{"compound": "Ni5GeSi", "space_group": "P4/mmm", "method": "r²SCAN+rVV10", "conventional cell volume (Z = 1) [Å³]": 79.60}
{"compound": "Li3ScBi2", "space_group": "P-3m1", "method": "SevenNet-0 (machine-learned potential)", "conventional cell volume (6 atoms) [Å³]": 126.9}